First-principles data

HgZnCdSe3 [Cc], -2% uniaxial strain along [010]; r2SCAN; lowest optical-branch frequency at the BZ center (negative for an imaginary mode) 25.89 cm^-1
CuCoAlSe4 [No. 91]; r2SCAN; cell volume per atom 19.0 A^3/atom
Sr2CuO2Cl2 [I4/mmm], at 300 K; r2SCAN; phonon thermal conductivity 4.1 W/m·K; monoisotopic lattice thermal conductivity 4.2 W/m·K; lattice thermal conductivity at a grain size of 100 nm 3.3 W/m·K; thermal diffusivity α (lattice only) 1.9 mm²/s; isochoric heat capacity per unit volume 2.11 MJ/(m³ K); Cv-weighted anharmonic phonon linewidth as % of frequency 2.5
Ca6Au5Sn [No. 71]; r2SCAN; width of the hyperbolic frequency range 0.00 eV; average imaginary part of the interband relative permittivity (800–2500 nm) 31
Co2MnGe [No. 225], (110) surface, slab: large; the study of adsorption in BEEF-vdW (on RPBE's structures); standard deviation of the hydrogen adsorption energy over the BEEF-vdW ensemble 0.08 eV; standard deviation of the nitrogen adsorption energy over the BEEF-vdW ensemble 0.29 eV; BEEF-vdW ensemble uncertainty in the adsorption energy difference between H and N 0.24 eV
K4B2O5 [No. 15]; r2SCAN; K 3p electron count per atom (filled states) 6.0; band center ε_3p − E_VBM of occupied K states -12.45 eV; B 2p electron count per atom (filled states) 1.1; band center ε_2p − E_VBM of occupied B states -3.86 eV; O 2p electron count per atom (filled states) 5.1; band center ε_2p − E_VBM of occupied O states -2.18 eV
zinc-blende GaP [F-43m]; PBEsol, with HSE06's band energies; hole transport lifetime τtr 78 fs; mobility of holes along the most favourable axis, computed using full matrix elements 290 cm²/Vs; absolute value of the Seebeck coefficient S at p = 10¹⁸ cm⁻³ (p-type, same model) 430 μV K⁻¹; hole density-of-states effective mass (HSE06 bands) 0.86 m0; weighted electron mobility μ(m*_DOS/me)^(3/2) 510 cm²/Vs; weighted hole mobility μ(m*_DOS/me)^(3/2) 230 cm²/Vs
Na2PbNpCl8 [P2/m]; r2SCAN+rVV10; theoretical smallest direct band-gap energy Eg,dir 1.08 eV; theoretical SOC-corrected band gap 1.13 eV